Calculated properties

Q: What does r²SCAN+U give for Cs2FeSO4F2 (P-1, no. 2) (remark: the magnetic order is undecided)?
A: The net magnetic moment is 0.00 μB per formula unit.

Task: estimate the SCAN result for Ni4CoRu3 (P4/mmm, no. 123) (remark: another spin order may be lower).
Answer: net magnetic moment 3.86 μB per formula unit